DFT results

crystal	space group	method	index of refraction for 589 nm light polarized perpendicular to the bc-plane	refractive index at 589 nm for light polarized along b	real part of the refractive index for E ∥ c at 589 nm
SnCaI$_4$	#10	r²SCAN+rVV10 shifted to the HSE06 gap	2.39	2.47	2.48